DFT results

r2SCAN+rVV10 with HSE06 band edges run on AgCuZnSnTe4 [#82], N at the Te position (NTe) finished: transition level above valence band (0/-1) = 0.06 eV, transition level below conduction band (0/-1) = 0.38 eV
r2SCAN run on alpha-quartz SiO2, Hf at the Si position neighboring a Li interstitial (Hf_Si–Li_i) (remark: the host may rearrange around Hf_Si–Li_i(-1)) finished: transition level above valence band (+1/-1) = 5.35 eV
HSE06 run on LiMg2RuH7 [#194], interstitial Mg (Mg_i) (remark: further charges may be stable) finished: transition level above valence band (+1/0) = 3.66 eV, transition level below conduction band (+1/0) = 0.89 eV
HSE06 run on Ca4AsPO [#107], S at the P position (SP) finished: transition level above valence band (+1/0) = 2.03 eV, transition level below conduction band (+1/0) = 0.00 eV